Calculated properties

r2SCAN predicts that Ce4Y2O11 (cerium yttrium oxide) [P-4m2, No. 115] has a ΔE(VB1–VB2) of 0.03 eV. r²SCAN+rVV10 gives NaBaScBr6 (sodium barium scandium bromide) [P-31c, No. 163] a ΔE(VB1–VB2) of 0.00 eV. r²SCAN+rVV10 predicts that Li2MgI2Br2 [Cmmm, No. 65] has a ΔE(VB1–VB2) of 0.00 eV. r2SCAN gives BaAl(BO3)F2 [P6_3/m, No. 176] a ΔE(VB1–VB2) of 0.00 eV. r²SCAN+rVV10 predicts that TlReO2F4 [P-42_1m, No. 113] has a ΔE(VB1–VB2) of 0.13 eV. r2SCAN gives HgGa4P4Se [R3m, No. 160] a ΔE(VB1–VB2) of 0.00 eV. r2SCAN predicts that ordered Hf0.5Zr0.5O2 [P-4m2, No. 115] has a ΔE(VB1–VB2) of 0.00 eV. r2SCAN predicts that NaCaHCl2 [P4/nmm] has a ΔE(VB1–VB2) of 0.44 eV.